* LaNb2Os2 (I4/mmm): DFT-r2SCAN magnitude of the Nb quadrupole coupling constant 81.2 MHz, highest-frequency Nb NQR line 13.5 MHz
* La3Pd3Al8 (Immm): DFT-r2SCAN ε″ (interband, 0.5 eV) 39, ε″ (interband, 0.75 eV) 40, ε″ (interband, 1 eV) 38, ε″ (interband, 1.25 eV) 36, ε″ (interband, 1.5 eV) 34, ε″ (interband, 2 eV) 26
* CuHg2GaTe4 (I-4): r²SCAN+rVV10 average net Bader charge per Cu atom 0.22 e, average net Bader charge per Hg atom 0.16 e, average net Bader charge per Ga atom 0.69 e, average net Bader charge per Te atom -0.31 e
* K3PtP2 (C2/c): r²SCAN+rVV10 calculated energy band gap 0.00 eV